DFT (r2SCAN) predicts that B$_2$Ce (space group No. 191) has a magnetic moment of 0.00 μB/atom.
DFT (r2SCAN) gives B$_3$Ca$_2$H$_{13}$ (space group No. 119) a magnetic moment of 0.00 μB/atom.
DFT (r2SCAN) predicts that PrZn$_2$ (space group No. 74) (remark: 4f moments left out) has a magnetic moment of 0.00 μB/atom.
DFT (r2SCAN) gives RhTe$_2$ (space group No. 58) a magnetic moment of 0.00 μB/atom.
DFT-PBE predicts that CsCl-type MnRh (+2% (001) biaxial strain, out-of-plane dimension fixed) has a magnetic moment of 2.04 μB/atom.
DFT (r2SCAN) predicts that Mn$_4$SbTe$_3$ (space group No. 215) has a magnetic moment of 0.00 μB/atom.
DFT-PBE gives the CuMnSe$_2$(11$\bar{2}$0) surface (space group No. 166) (d$_{slab}$ = 7.4 Å) a magnetic moment of 1.00 μB/atom.
DFT (r2SCAN) predicts that CaPt$_2$Si$_2$ (space group No. 129) has a magnetic moment of 0.00 μB/atom.
r2SCAN+rVV10 predicts that AlKNi$_2$O$_6$ (space group No. 1) has a magnetic moment of 0.00 μB/atom.
DFT-PBE gives B$_4$EuRe$_4$ (space group No. 86) a magnetic moment of 0.00 μB/atom.
DFT (r2SCAN) predicts that Bi$_2$NiPd (space group No. 164) has a magnetic moment of 0.00 μB/atom.
r2SCAN+rVV10 gives TiKF4 (space group P4/mmm) a magnetic moment of 0.00 μB/atom.
optB86b-vdW gives F$_5$H$_3$Si$_2$ (space group No. 160) a magnetic moment of 0.00 μB/atom.
DFT (r2SCAN) gives Li5Pt3Sb3 (space group P3m1) a magnetic moment of 0.00 μB/atom.
DFT (r2SCAN) gives BiF3 (space group Pmmn) a magnetic moment of 0.00 μB/atom.
hybrid DFT (HSE06) predicts that BaO$_3$Pt (space group No. 194) has a magnetic moment of 0.00 μB/atom.
r2SCAN+rVV10 gives ClOSm (space group No. 166) (remark: 4f moments left out) a magnetic moment of 0.00 μB/atom.
r2SCAN+rVV10 predicts that MoO$_3$·2H$_2$O (space group No. 1) has a magnetic moment of 0.00 μB/atom.
DFT-PBEsol predicts that LuMgPd$_2$ (space group No. 225) has a magnetic moment of 0.00 μB/atom.
DFT (r2SCAN) gives Ca$_2$Ge$_3$Pt (space group No. 191) a magnetic moment of 0.00 μB/atom.
r2SCAN+D4 gives Si3I3Br4 (space group P-1) a magnetic moment of 0.00 μB/atom.
DFT (r2SCAN) predicts that Zr2CN (space group R-3m) has a magnetic moment of 0.00 μB/atom.
DFT (r2SCAN) predicts that BaVS3 (space group Fdd2) has a magnetic moment of 0.00 μB/atom.
DFT (r2SCAN) gives Ca$_3$Ga$_2$Si$_4$Tb$_7$ (space group No. 5) (remark: 4f moments left out) a magnetic moment of 0.06 μB/atom.
DFT-PBE predicts that Nd3Ni2B2N3 (space group I4/mmm) (remark: 4f moments left out) has a magnetic moment of 0.00 μB/atom.
DFT (r2SCAN) gives ordered Ta$_{0.75}$Nb$_{0.25}$ (space group No. 225) a magnetic moment of 0.00 μB/atom.
r2SCAN+rVV10 gives Br$_2$S$_2$ (space group No. 41) a magnetic moment of 0.00 μB/atom.
r2SCAN+rVV10 predicts that MoTaTe$_4$ (space group No. 160) has a magnetic moment of 0.11 μB/atom.
DFT (r2SCAN) gives CaIr$_2$Si$_2$ (space group No. 139) a magnetic moment of 0.00 μB/atom.
DFT (r2SCAN) predicts that Al$_3$C$_2$O$_2$Sc (space group No. 166) has a magnetic moment of 0.00 μB/atom.
DFT (r2SCAN) gives Nd2P2SeS (space group P-1) (remark: 4f moments left out) a magnetic moment of 0.00 μB/atom.
DFT (r2SCAN) gives Na2Sn(C2O4)2 (space group C2/c) a magnetic moment of 0.00 μB/atom.